L10 CoPt was studied in LDA, where its unit cell volume equals 25.15 Å³ and its number of formula units Z equals 1.
Cd1 In1 Li1 S4 Zn1 in P2/m was studied in HSE06+D3, where its volume of the conventional unit cell (16 atoms) equals 346.7 Å³.